Simulation summary

With r²SCAN, we obtain for Y<sub>7</sub>Ni<sub>2</sub>S<sub>2</sub> (Imm2) a plasma frequency of 1.87 eV, an rms electron group velocity at E<sub>F</sub> of 2.24 ×10⁵ m/s, a ρ·λ of 35.1 ×10⁻¹⁶ Ω m², a lowest plasma frequency ω<sub>p</sub> of 1.05 eV, a maximum plasma frequency of 2.81 eV and an electrical resistivity times electron mean free path (ρ·λ) for transport along the best axis of 16.8 ×10⁻¹⁶ Ω m².